First-principles data

fcc platinum(111) on top of cubic lanthanum(111) was studied in r2SCAN+rVV10, where its work of separation equals 4.45 J m-2, its shortest nearest-neighbour distance across the interface equals 2.63 Å and its contact potential difference equals 2.39 eV.

Within r2SCAN+rVV10, Im-3m Fe(110) on F-43m BP(110), fit 2 (remark: this method failed a lab check: work of separation) is found to have a work of separation of 3.42 J m-2.

a platinum(111) coating on hafnium oxide (001) (baddeleyite structure) was studied in r2SCAN+rVV10 (remark: this method failed a lab check: a work of adhesion's change between two substrates), where its work of separation equals 1.40 J m-2, its W$_{ad}$ (capped at 2γ_metal) equals 1.40 J m-2 and its angle of contact equals 110 °.

hexagonal Hf$_{5}$Ge$_{3}$(0001) on top of rhombohedral bismuth telluride (0001) was studied in r2SCAN+rVV10 (remark: this method failed a lab check: work of separation), where its work of separation equals 2.56 J m-2.

rock-salt indium monotelluride (111) on top of orthorhombic silver thioarsenate (010) was studied in r2SCAN+rVV10 (remark: this method failed a lab check: work of separation), where its work of separation equals 0.74 J m-2.

cubic LaCd(110) on top of hexagonal NbAu$_{2}$(11$\bar{2}$0) was studied in r2SCAN+rVV10, where its work of separation equals 3.02 J m-2, its shortest nearest-neighbour distance across the interface equals 2.83 Å and its contact potential difference equals -1.84 eV.

hexagonal thulium(0001) on top of cubic LaMg$_{2}$(111) was studied in r2SCAN+rVV10, where its work of separation equals 2.24 J m-2, its shortest nearest-neighbour distance across the interface equals 3.26 Å and its contact potential difference equals -0.455 eV.

F-43m GaSb(110) on P63/mmc K3Bi(10-10) was studied in r2SCAN+rVV10, where its work of separation equals 0.432 J m-2, its shortest nearest-neighbour distance across the interface equals 2.96 Å and its interfacial dipole equals 2.15 eV.

Within r2SCAN+rVV10, Ruddlesden-Popper Ba$_{2}$ZrS$_{4}$(110) on top of hexagonal molybdenum diselenide (0001) is found to have a work of separation of 0.23 J m-2, a shortest nearest-neighbour distance across the interface of 3.13 Å and an interfacial dipole of -0.03 eV.

Within r2SCAN+rVV10, enargite Cu$_{3}$AsS$_{4}$(010) on top of orthorhombic germanium selenide (100) is found to have a work of separation of 0.370 J m-2, a shortest nearest-neighbour distance across the interface of 2.53 Å and an interfacial dipole of 0.325 eV.

Within r2SCAN+rVV10, an AgMg(110) coating on zirconia(101) (tetragonal zirconia structure) (remark: this method failed a lab check: a work of adhesion's change between two substrates) is found to have a work of separation of 0.95 J m-2, a W$_{ad}$ (capped at 2γ_metal) of 0.95 J m-2 and an angle of contact of 97 °.

Fm-3m CaS(100) on I-42d AgAlS2(101) was studied in r2SCAN+rVV10, where its work of separation equals 0.54 J m-2, its shortest nearest-neighbour distance across the interface equals 2.48 Å and its interfacial dipole equals -1.20 eV.

Within r2SCAN+rVV10, P21/c MoO2(010) on P4mm PbTiO3(100) (remark: this method failed a lab check: work of separation) is found to have a work of separation of 1.47 J m-2.

Within r2SCAN+rVV10, orthorhombic KAs(001) on top of cubic gallium antimonide (110) is found to have a work of separation of 0.37 J m-2, a shortest nearest-neighbour distance across the interface of 3.39 Å and an interfacial dipole of -2.10 eV.

Within r2SCAN+rVV10, Immm Rb2PtS2(011) on P21/c Ca3WO6(001) is found to have a work of separation of 0.53 J m-2, a shortest nearest-neighbour distance across the interface of 2.82 Å and an interfacial dipole of -0.93 eV.

trigonal Hf$_{2}$N$_{2}$S(0001) on top of rhombohedral MgAl$_{2}$Se$_{4}$(0001) was studied in r2SCAN+rVV10, where its work of separation equals 0.27 J m-2, its shortest nearest-neighbour distance across the interface equals 3.38 Å and its interfacial dipole equals 0.12 eV.

orthorhombic thallium iodide (001) on top of monoclinic vanadium pentoxide (001) was studied in r2SCAN+rVV10, where its work of separation equals 0.30 J m-2, its shortest nearest-neighbour distance across the interface equals 2.63 Å and its interfacial dipole equals -1.46 eV.

Fm-3m ZrN(100) on Pm-3m RuAl(100) was studied in r2SCAN+rVV10, where its work of separation equals 4.20 J m-2, its shortest nearest-neighbour distance across the interface equals 2.20 Å and its contact potential difference equals -2.19 eV.

rock-salt sodium iodide (110) on top of tetragonal silver indium sulfide (101) was studied in r2SCAN+rVV10, where its work of separation equals 0.517 J m-2, its shortest nearest-neighbour distance across the interface equals 2.66 Å and its interfacial dipole equals -1.17 eV.

Au(001) on MgTiO3(10−14) (ilmenite structure) was studied in r2SCAN+rVV10 (remark: this method failed a lab check: a work of adhesion's change between two substrates), where its work of separation equals 0.750 J m-2, its W$_{ad}$ (capped at 2γ_metal) equals 0.751 J m-2 and its angle of contact equals 117 °.

orthorhombic HfGeTe$_{4}$(010) on top of cubic silicon(110) was studied in r2SCAN+rVV10, where its work of separation equals 0.830 J m-2, its shortest nearest-neighbour distance across the interface equals 2.65 Å and its interfacial dipole equals -0.762 eV.

Within r2SCAN+rVV10, tetragonal Ta$_{3}$B$_{2}$(110) on top of titanium disilicide (010) [Fddd] is found to have a work of separation of 4.00 J m-2, a shortest nearest-neighbour distance across the interface of 2.00 Å and a contact potential difference of -0.486 eV.

a tungsten(110) coating on dimolybdenum boride (101) (CuAl2 structure) was studied in r2SCAN+rVV10, where its work of separation equals 5.43 J m-2, its W$_{ad}$ (capped at 2γ_metal) equals 5.43 J m-2, its angle of contact equals 67 ° and its interfacial distance equals 1.97 Å.

Within r2SCAN+rVV10, tetragonal copper dialuminide (110) on top of trigonal selenium(10$\bar{1}$0) (remark: this method failed a lab check: work of separation) is found to have a work of separation of 2.00 J m-2.